HSE predicts that the sodium silver bromide Na₃Ag₂Br₅ (space group I4/mmm) has a computed min. direct gap of 4.06 eV and a computed energy gap including spin-orbit interaction of 2.71 eV. r²SCAN gives BaLa₂IrO₆(O₂) (space group P2/m) a computed min. direct gap of 0.95 eV and a computed energy gap including spin-orbit interaction of 0.76 eV. HSE predicts that chalcopyrite CuBSe₂ (space group I-42d) has a computed min. direct gap of 2.36 eV and a computed energy gap including spin-orbit interaction of 2.32 eV. HSE gives the gadolinium lutetium oxide GdLu₃O₆ (space group R3) a computed min. direct gap of 5.75 eV and a computed energy gap including spin-orbit interaction of 5.59 eV. HSE predicts that CoAsO₄ (space group C2/m) has a computed min. direct gap of 4.57 eV and a computed energy gap including spin-orbit interaction of 4.22 eV. HSE gives Cs2Ge2S5 (space group C2/c) a computed min. direct gap of 3.69 eV and a computed energy gap including spin-orbit interaction of 3.67 eV. r²SCAN gives Na5PS4F2 (space group Amm2) a computed min. direct gap of 3.00 eV. HSE gives Li4NiFeO6 (space group C2) a computed min. direct gap of 2.72 eV. HSE gives TlAgHg2F8 (space group Pmmm) a computed min. direct gap of 0.28 eV, a computed energy gap including spin-orbit interaction of 0.24 eV and a computed spin-orbit-corrected direct band-gap energy of 0.24 eV. HSE predicts that ordered HgSe₀.₇₅S₀.₂₅ (space group P3₂21) has a computed min. direct gap of 1.65 eV. r2SCAN+rVV10 gives CuAlCr4Te8 (space group F-43m) a computed min. direct gap of 0.52 eV and a computed energy gap including spin-orbit interaction of 0.12 eV. HSE gives the sodium strontium thorium fluoride Na₂SrThF₈ (space group I-4m2) a computed min. direct gap of 9.00 eV, a computed energy gap including spin-orbit interaction of 8.98 eV and a computed spin-orbit-corrected direct band-gap energy of 8.98 eV. HSE predicts that the titanium vanadium oxide TiVO₄ (space group C222₁) has a computed min. direct gap of 1.57 eV. r2SCAN+rVV10 gives ZrF₄·3H₂O (space group P2₁/c) a computed min. direct gap of 5.96 eV. HSE predicts that RbY3(CN2)5 (space group C2/c) has a computed min. direct gap of 4.45 eV. As measured, CsB3O5 (P212121) has an optical gap of 7.42 eV (absorption edge). evGW0 predicts that caesium triborate (CsB₃O₅) (space group P2₁2₁2₁) (with r2SCAN cell and atomic positions) has a computed min. direct gap of 9.24 eV. HSE predicts that RbCl5 (space group Cm) has a computed min. direct gap of 3.64 eV and a computed energy gap including spin-orbit interaction of 3.60 eV. r²SCAN gives BaSnP₂S₆ (space group P2₁) a computed min. direct gap of 2.98 eV. HSE gives AgPdP₂O₇ (space group C2) a computed min. direct gap of 0.91 eV. HSE gives CsRbHfWB₂O₉ (space group Cc) a computed min. direct gap of 5.75 eV. HSE gives RbKLiAlH₆ (space group R-3m) a computed min. direct gap of 3.81 eV. HSE gives Na2NiSe2 (space group Cmc21) a computed min. direct gap of 2.46 eV and a computed energy gap including spin-orbit interaction of 1.92 eV. HSE predicts that Ba2PtSe (space group P4/mmm) has a computed min. direct gap of 1.60 eV, a computed energy gap including spin-orbit interaction of 1.52 eV and a computed spin-orbit-corrected direct band-gap energy of 1.52 eV. HSE gives Ba6AsP2N (space group P21/c) a computed min. direct gap of 1.25 eV and a computed energy gap including spin-orbit interaction of 1.24 eV. HSE gives the lithium thorium tin bromide Li₂ThSnBr₈ (space group P-1) a computed min. direct gap of 3.82 eV, a computed energy gap including spin-orbit interaction of 3.67 eV and a computed spin-orbit-corrected direct band-gap energy of 3.73 eV. r²SCAN gives the strontium gallium iridium oxide SrGaIrO₅ (space group C2/c) a computed min. direct gap of 0.30 eV. HSE predicts that K₃SbSe₃ (space group P2₁3) has a computed min. direct gap of 3.15 eV, a computed energy gap including spin-orbit interaction of 3.00 eV and a computed spin-orbit-corrected direct band-gap energy of 3.02 eV. r2SCAN+U gives SrBiCoSbO6 (space group Pc) a computed min. direct gap of 3.22 eV. HSE gives Al₂As₃F₁₅ (space group P31m) a computed min. direct gap of 7.21 eV and a computed energy gap including spin-orbit interaction of 7.11 eV. HSE gives CsGeVF₆ (space group P1) a computed min. direct gap of 3.80 eV. HSE gives yttrium thiophosphate (YPS₄) (space group P2₁/c) a computed min. direct gap of 3.16 eV and a computed energy gap including spin-orbit interaction of 3.16 eV. HSE predicts that C₃₂H₃₄Cl₄O₆W₂ (space group P-1) has a computed min. direct gap of 3.06 eV, a computed energy gap including spin-orbit interaction of 3.03 eV and a computed spin-orbit-corrected direct band-gap energy of 3.05 eV.